DFT results

Within WC, Co3Ta (space group P63/mmc) is found to have a reflectance at 589 nm of 61.38 %, a refractive index at 589 nm of 4.852, an extinction coefficient at 589 nm of 4.002, a refractive index at 193 nm of 1.129 and an extinction coefficient at 193 nm of 2.688.

AsP3 (space group R3m) (-0.75% biaxial strain in the (0001) plane) was studied in r2SCAN+D3(BJ), where its reflectance at 589 nm equals 31.99 %, its refractive index at 589 nm equals 3.505, its extinction coefficient at 589 nm equals 0.567, its refractive index at 193 nm equals 1.556 and its extinction coefficient at 193 nm equals 2.398.

Ga12Hf (space group Fm-3m) was studied in rSCAN, where its reflectance at 589 nm equals 65.88 %, its refractive index at 589 nm equals 3.732, its extinction coefficient at 589 nm equals 4.621, its refractive index at 193 nm equals 0.522 and its extinction coefficient at 193 nm equals 2.164.